First-principles data

[r²SCAN+U] monoclinic LiCrV4O12 [C2/c]: conventional cell volume = 775.4 Å³, number of atoms in the cell = 72
[GGA-PBEsol] hexagonal BaPd3Zn2 [P6/mmm]: cell volume V (Z = 1) = 110.5 Å³, volume per atom = 18.42 Å³
[GGA-PBEsol] rhombohedral LiNiC2O6 [R-3]: unit cell volume (hexagonal axes) = 262.3 Å³, number of atoms in the cell = 30
[r²SCAN] hexagonal GdMg4Pt [P-62m]: volume of the conventional unit cell = 399.4 Å³, number of atoms in the cell = 18
[r²SCAN+rVV10] monoclinic Pt3BrCl5 [C2/m]: volume of the unit cell (36 atoms) = 863.3 Å³
[SevenNet-l3i5 (machine-learned potential)] monoclinic GeSi2N4 [Cc]: volume of the unit cell (28 atoms) = 289.4 Å³
[r²SCAN] cubic Ti3Rh [Pm-3n]: unit cell volume = 125.8 Å³, number of atoms in the cell = 8
[r²SCAN] double perovskite Sr2ScTaO6 [P21/c]: cell volume (Z = 2) = 262.0 Å³
[r²SCAN] Sr2LaSbO6 [R-3]: unit-cell volume (hexagonal axes, Z = 3) = 456.9 Å³
[r²SCAN] InAl3As2P2 [C2]: unit-cell volume (16 atoms) = 365.7 Å³
[r²SCAN+D3(BJ)] rhombohedral Cs2K2BeAs2 [R-3m]: unit cell volume (hexagonal axes, Z = 3) = 803.8 Å³
[r²SCAN] rhombohedral Ba4CaGe [R-3m]: volume of the conventional unit cell (hexagonal axes, 18 atoms) = 1016 Å³, volume per atom = 56.42 Å³
[DFT-LDA] cuprite-type silver(I) oxide: conventional cell volume = 99.87 Å³, number of formula units Z = 2, volume per atom = 16.65 Å³
[r²SCAN] cubic Mg3ZnS4 [P-43m]: unit-cell volume = 175.1 Å³, number of formula units Z = 1
[GGA-PBEsol] monoclinic NbB (niobium monoboride) [P21/m]: conventional cell volume = 44.88 Å³, number of atoms in the cell = 4, volume per atom = 11.22 Å³
[r²SCAN] Y2AgIn2 [C2/m]: unit-cell volume (20 atoms) = 511.2 Å³